First-principles data

| compound | space group | theory | colour CIELAB (L*) | colour CIELAB (a*) | colour CIELAB (b*) | colour CIELAB (C*) |
|---|---|---|---|---|---|---|
| CaLaIrGe2 | C2/m | r²SCAN | 73 | -1 | 1 | 1 |